First-principles data

DFT-r2SCAN gives a RuAl/ZnTe (001) Schottky junction an interfacial energy γ of 0.95 J m⁻².

DFT-r2SCAN gives a ScGa₂/GaN (10-10) Schottky junction an interfacial energy γ of 0.63 J m⁻².

DFT-r2SCAN gives a Pd₅B₂/c-BN (001) Schottky junction an interfacial energy γ of 3.31 J m⁻².

DFT-r2SCAN gives ScRe2 on Si(111) an interfacial energy γ of 0.19 J m⁻².

DFT-r2SCAN gives a Ta₂AlC/6H-SiC (000-1) Schottky junction an interfacial energy γ of 0.62 J m⁻².

DFT-r2SCAN gives an Y₂C/AlGaN₂ (10-10) Schottky junction an interfacial energy γ of -1.23 J m⁻².

DFT-r2SCAN predicts that a Be/AlGaN₂ (000-1) Schottky junction has an interfacial energy γ of -0.38 J m⁻².

DFT-r2SCAN gives a Ni₃Si/Si (111) Schottky junction, with N segregated at the interface an interfacial energy γ of 0.38 J m⁻².

DFT-r2SCAN predicts that a Lu₃Si₅/CdZnTe₂ (001) Schottky junction has an interfacial energy γ of -0.149 J m⁻².

DFT-r2SCAN gives Ho on AlN(000-1) an interfacial energy γ of 0.90 J m⁻².

DFT-r2SCAN predicts that a ScGa₃/3C-SiC (001) Schottky junction has an interfacial energy γ of 1.71 J m⁻².

DFT-r2SCAN predicts that an YPd₃/SiGe (001) Schottky junction has an interfacial energy γ of 0.07 J m⁻².